{"formula": "Nb2Mo2O11", "sg": "R-3m", "xc": "r2SCAN meta-GGA", "volume of the conventional unit cell (hexagonal axes, 45 atoms) [Å³]": 709.2}
{"formula": "aluminum antimonide", "sg": "F-43m", "xc": "HSEsol", "unit-cell volume (8 atoms) [Å³]": 230.5, "volume per atom [Å³]": 28.81}
{"formula": "La3YI2O12Cl2", "sg": "P21212", "xc": "r2SCAN meta-GGA", "unit cell volume (40 atoms) [Å³]": 628.0}
{"formula": "Ti2NbW3N6", "sg": "R3", "xc": "PET-OMat-S (machine-learned potential)", "cell volume (hexagonal axes) [Å³]": 367.0, "number of formula units Z": 3}
{"formula": "NaAcPb2Se2S2", "sg": "Imm2", "xc": "r2SCAN meta-GGA", "unit-cell volume [Å³]": 453.0, "number of formula units Z": 2}
{"formula": "LuCuO3", "sg": "P63cm", "xc": "r2SCAN+U", "unit cell volume (30 atoms) [Å³]": 350.7, "volume per atom [Å³]": 11.69}
{"formula": "K4Cu4S5", "sg": "Cmmm", "xc": "r2SCAN meta-GGA", "volume of the unit cell (26 atoms) [Å³]": 595.9, "volume per atom [Å³]": 22.92}
{"formula": "InAlSe2", "sg": "I4/mcm", "xc": "HSEsol", "cell volume V (16 atoms) [Å³]": 396.8, "volume per atom [Å³]": 24.80}
{"formula": "Cu3AlNi2O6", "sg": "C2/m", "xc": "PET-OMat-S (machine-learned potential)", "unit cell volume (24 atoms) [Å³]": 259.4}
{"formula": "Bh CoPt", "sg": "P-6m2", "xc": "DFT (PBEsol)", "conventional cell volume [Å³]": 26.19, "number of formula units Z": 1}
{"formula": "Sc3SiN", "sg": "Pm-3m", "xc": "r2SCAN meta-GGA", "unit cell volume (Z = 1) [Å³]": 81.25}
{"formula": "1T-tantalum disulfide", "sg": "P-3m1", "xc": "vdW-DF-cx", "unit cell volume [Å³]": 56.22, "number of atoms in the cell": 3}